DFT results

We ran DFT (r2SCAN) on the (100) surface of ErCu4Au (F-43m) (ending in half a plane of Au over 2 Cu) and found that its vertical relaxation of surface gold (negative towards the centre of the slab) is -0.34 angstrom. When Y₂GeRuO₈ (#5) is calculated with DFT (r2SCAN), the formation enthalpy is -2.4 eV atom⁻¹. When SmIr3B2 (P6/mmm) is calculated with DFT (r2SCAN) (remark: 4f levels left out), the calculated VBM–CBM gap is 0.0 eV. When CrSnO₄ (#14) (at a temperature of 300 K) is calculated with r²SCAN+U, the lattice contribution to the thermal conductivity parallel to a is 15 W/(m·K), the phonon thermal conductivity along b is 14 W/(m·K) and the lattice thermal conductivity along the c axis is 17 W/(m·K). We ran hybrid DFT (HSE06) on LaPtH5 (C2/c) and found that its calculated VBM–CBM gap is 0.0 eV. We ran DFT (r2SCAN) on Nb₄MnCrB₄ (#83) and found that its formation enthalpy is -0.6 eV atom⁻¹. We ran DFT (r2SCAN) on Sc₂IrGa₈ (#123) and found that its free-carrier plasma energy without interband screening is 5.22 eV, its minimum unscreened plasma energy over polarizations is 4.10 eV, its lowest plasmon energy ħω_pl is 14.97 eV, its plasmonic FOM (−Re ε/Im ε) at 633 nm is 0.08, its percentage of solar radiation absorbed by an opaque slab is 37 % and its visible light transmittance of a 10 nm film is 16 %. We ran DFT (r2SCAN) on TiPd₅Ge (#123) and found that its L* value is 84, its color coordinate a* is -3, its b* coordinate in CIELAB colour space is 2 and its chroma in the CIE L*a*b* colour space is 4.